Simulation summary

rutile MgF2 (space group P42/mnm)
functional: DD-r²SCANH
calculated band gap: 13.74 eV
experimental value: band gap = 12.2 eV